Calculated properties

Within r2SCAN+U, tetragonal iridium vanadium oxide (IrV2O6) (P4_2/mnm) is found to have an enthalpy of formation of -1.96 eV/atom.

Within DFT-r2SCAN, Sc2HfCu4Ge4 (Immm) is found to have a DOS at EF with SOC of 0.25 per eV per atom.

BaZnSn2F8 (P-1) was studied in r2SCAN+rVV10, where its magnitude of the Zn quadrupole coupling constant equals 33.4 MHz, its highest pure quadrupole resonance frequency of zinc equals 9.81 MHz, its EFG tensor eigenvalue Vzz for Sn equals -19.3 ×10²¹ V/m² and its η of the EFG at Sn equals 0.06.

Within DFT-PBEsol, LiSrBi (P4/nmm) is found to have an elastic Debye temperature θD of 210.4 K.

HfFe6Zn6 (Immm) was studied in DFT-r2SCAN, where its plasma energy equals 3.93 eV, its Fermi-surface rms average of vF equals 3.90 ×10⁵ m/s, its electrical resistivity times electron MFP equals 16.7 ×10⁻¹⁶ Ω m², its ħω_p,min equals 3.40 eV, its ħω_p (max) equals 4.76 eV and its resistivity × MFP along the best axis equals 13.1 ×10⁻¹⁶ Ω m².

Within DFT-r2SCAN, a neutral Al monovacancy in tetragonal MoFe4Al3 intermetallic (P4/mmm) (1d position, fractional coordinates 0.5, 0.5, 0.5, Al-rich chemical potential) (remark: ends as Fe on Al's site beside a vacancy of Fe) is found to have an unrelaxed defect formation energy of 2.37 eV and a net magnetic moment change Δμ of 0.2 μB.

Within r2SCAN+rVV10, tetragonal IrN2O7 (P4_2/mnm) (remark: the magnetic order is undecided) is found to have a maximum local moment m_max of 0.33 μB, a saturation magnetization of 0.00 T, an abs(P(EF)) of 0.00 % and an E(lowest non-FM order) − E(FM) of -1 meV per magnetic atom.

BaCa3F8 (Pm-3m) was studied in DFT-r2SCAN, where its Ba RMS displacement per axis at 0 K equals 0.035 Å, its Ca RMS displacement per axis at 0 K equals 0.049 Å and its F RMS displacement per axis at 0 K equals 0.065 Å.

Within DFT-HSE06, hexagonal cesium platinum oxide (CsPtO3) (P6_3/mmc) is found to have a calculated E_gap of 1.01 eV.

Cs3Ru2Cl9 (P63/mmc) was studied in DFT-HSE06, where its calculated smallest valence-to-conduction band separation at the same k-point equals 1.88 eV and its calculated E_gap with SO coupling equals 1.82 eV.

tetragonal zinc beryllium selenide (ZnBeSe2) (P-4m2) was studied in r2SCAN+rVV10, where its volume per atom equals 19.7 Å3/atom.

Within r2SCAN+rVV10, I-42m Cu2CdGeTe4(110)/Cmc2_1 Al4CO4(010) is found to have a W_sep of 0.76 J/m², a minimum interfacial distance of 1.89 Å and an interface dipole of -0.06 eV.

monoclinic EuKSe4Si (P2_1/m) was studied in r2SCAN+rVV10, where its number of electrons in occupied 4p states per Se atom equals 4.6 and its Se 4p-band center vs. EF (occupied states) equals -2.38 eV.

Within r2SCAN shifted to the HSE06 gap, orthorhombic strontium platinum oxide (Sr2PtO4) (Cmce) is found to have a RI (long-wavelength limit) of 2.44, an optical dielectric constant of 5.96, a real part of the complex refractive index at 589 nm of 3.03, a long-wavelength birefringence of 0.392, an optical anisotropy Δn (589 nm) of 1.184 and a direct absorption onset at α = 1 μm⁻¹ of 2.09 eV.

Within r2SCAN+SOC, conduction electrons in orthorhombic BaO6PbSi2 (Cmcm) is found to have a Seebeck coefficient (1e+18 cm⁻³ doping, 300 K) of -637 μV K⁻¹, a Seebeck coefficient (1e+19 cm⁻³ doping, 300 K) of -438 μV K⁻¹, a Seebeck coefficient (1e+20 cm⁻³ doping, 300 K) of -242 μV K⁻¹ and a Seebeck coefficient (1e+21 cm⁻³ doping, 300 K) of -60 μV K⁻¹.

AsS2 (P21) was studied in r2SCAN+rVV10 and r2SCAN, where its band center of the strongest IR absorption equals 271 1/cm, its integrated intensity of the strongest infrared absorption band equals 118 km/mol, its summed IR intensity ΣI_IR equals 575 km/mol and its max. polar LO freq. equals 493 1/cm.

monoclinic AsB6P5 (Cm) (+1.12% [001]/[010] shear strain) was studied in BEEF-vdW, where its CBM effective mass equals 0.32 m_0.

Within DFT-HSE06, monoclinic gallium ruthenium bromide (Ga2RuBr8) (C2/m) is found to have a calculated smallest valence-to-conduction band separation at the same k-point of 2.83 eV and a calculated E_gap with SO coupling of 2.75 eV.

amorphous Al55Y31Si14 oxide was studied in r2SCAN+rVV10 (remark: a learned potential made the glass), where its gravimetric density equals 3.751 g/cm³, its tensile modulus equals 115.781 GPa, its cation coordination number (mean) equals 4.996, its bond length (mean) equals 1.981 Å and its energy of formation from the elements equals -3.400 eV/atom.

Within DFT-HSE06, Pd2AsTe (P-6m2) is found to have an elastic Debye temperature θD of 182.8 K.

Within DFT-HSE06, rhombohedral AgB2Cl8Tl (R-3) is found to have a calculated E_gap of 5.57 eV.

Within DFT-r2SCAN, tetragonal platinum rhodium tin oxide (PtRhSnO6) (P4_2nm) is found to have an in-plane (ab) hole effective mass of 6.1 m_0 and a c-axis hole mass mh,c of 8.3 m_0.

monoclinic thallium silver uranium sulfide (Tl2AgU2S6) (C2/m) was studied in r2SCAN+rVV10, where its saturation magnetization equals 0.12 T.

Within r2SCAN+rVV10, Fm-3m Li2Se(110)/Pmc2_1 AlInN2(100) [wurtzite (11-20)] is found to have a W_sep of 1.20 J/m², a minimum interfacial distance of 1.93 Å and an interface dipole of -0.993 eV.

Within r2SCAN+SOC, electrons in alpha'-Sr2SiO4 (Pnma) is found to have a maximum power factor divided by relaxation time at 300 K of 2.8 ×10¹⁰ W/(m K² s), a maximum power factor divided by relaxation time at 600 K of 7.6 ×10¹⁰ W/(m K² s) and a maximum power factor divided by relaxation time at 900 K of 14 ×10¹⁰ W/(m K² s).

Sc3GaO (P63/mmc) was studied in DFT-r2SCAN (remark: metallic, and in good metals electrons carry most of the heat), where its electronic thermal conductivity from the Wiedemann–Franz law at 300 K equals 6.1 W m⁻¹ K⁻¹, its bulk/shear modulus ratio equals 1.52, its longitudinal sound velocity equals 6.27 km/s, its vt equals 3.71 km/s, its average sound velocity equals 4.11 km/s, its TD equals 480 K and its minimum lattice thermal conductivity equals 1.2 W m⁻¹ K⁻¹.

Within DFT-r2SCAN, monoclinic Sr3Pd3Cu intermetallic (C2/m) is found to have a Fermi-level DOS projected onto Sr 4d orbitals (per eV per Sr atom) of 0.29, a Fermi-level DOS projected onto Pd 4d orbitals (per eV per Pd atom) of 0.098 and a Fermi-level DOS projected onto Cu 3d orbitals (per eV per Cu atom) of 0.077.

Measurements on unstrained ZnO (rock salt, Fm-3m) find a density of 6.91 g/cm³. Within DFT-r2SCAN, rock salt zinc(II) oxide ([001] axis strained uniaxially by +0.75%) is found to have a volumetric mass density of 6.888 g/cm³, an average nearest-neighbor distance ⟨dNN⟩ of 2.133 Å, a shortest Zn nearest-neighbour distance of 2.133 Å, a distance from zinc to the furthest atom in its first coordination sphere of 2.155 Å and an average transverse strain of -0.277 %.

Within HSEsol, an atomically thin sheet of AsP5 is found to have a calculated largest energy gap near the Fermi level of 1.502 eV and a calculated electronic gap between occupied and empty levels of 1.502 eV.

Within DFT-r2SCAN, trigonal CMn3NZn (P-3m1) is found to have an EFG tensor eigenvalue Vzz for N of -0.56 ×10²¹ V/m², a η of the EFG at N of 0.50, a magnitude of the N quadrupole coupling constant of 0.279 MHz and a highest pure quadrupole resonance frequency of nitrogen of 0.244 MHz.

Pm-3m FeNi3(100) on I222 Ag2BaSnS4(001) was studied in r2SCAN+rVV10 (remark: this method failed a lab check: work of separation), where its W_sep equals 2.37 J/m².

A Cl atom occupying an O lattice site in tetragonal scheelite BVO was studied in r2SCAN with HSE06 band edges (remark: further charges may be stable), where its zero-phonon transition energy for hole capture by the q = 0 defect equals 2.23 eV, its relaxation energy for hole capture in charge state 0 equals 0.80 eV, its mean phonon energy ħω for hole capture at q = 0 equals 71 meV, its lower bound on the Huang–Rhys factor S for hole capture in charge state 0 equals 11.2, its classical hole capture barrier (q = 0) equals 0.65 eV and its luminescence band maximum for radiative capture of a hole by the defect with charge 0 equals 1.44 eV.